Calculated properties

- Pt4Pd6LiAu (No. 139): DFT (PBEsol) unit-cell volume (24 atoms) 352.5 Å³
- Pb3Hf2TiO9 (P3m1): MACE-MPA-0 (machine-learned potential) volume of the conventional unit cell (15 atoms) 210.9 Å³